PBE gives HfCo4Cd8 [I4/mmm] (remark: another spin order may be lower) a total magnetic moment of 5.63 μB per formula unit.
TPSS predicts that Co2Si [#225] has a net moment of 0.37 μB/formula unit.
r²SCAN predicts that CuSc7Zr4N12 [#166] has a magnetic moment of 0.00 μB/formula unit.
HSE03 predicts that Fe7Sn [#139] (remark: another spin order may be lower) has a magnetic moment of 19.30 μB per formula unit.
r²SCAN gives La2ZnAl3 [R-3m] a magnetic moment of 0.00 μB per formula unit.
r²SCAN predicts that Ti4Sn3C2 [#187] has a net magnetic moment of 0.00 μB per formula unit.
PBEsol+SOC predicts that FeCo2In4 [#139] (remark: doubtful) has a net moment of 0.15 μB/formula unit.
r2SCAN+U gives Mg7FeSi4O16 [P-1] (remark: the magnetic order is undecided) a magnetic moment of 4.00 μB/formula unit.
r²SCAN gives MgCoGa [#62] a net moment per formula unit of 0.00 μB.
r²SCAN predicts that Cs4CaCdO4 [#18] has a total magnetic moment per formula unit of 0.00 μB.
HSE06 gives BaCa5O6 [#12] a net magnetic moment of 0.00 μB per formula unit.
TM predicts that Sc3MnPb2 [#164] (remark: another spin order may be lower) has a magnetic moment per formula unit of 2.26 μB.